First-principles data

Task: estimate the r²SCAN result for the Sr-Ir-Al compound SrIr2Al3 [No. 63].
Answer: width of hyperbolic range 0.00 eV and mean interband ε2 from 800 to 2500 nm 39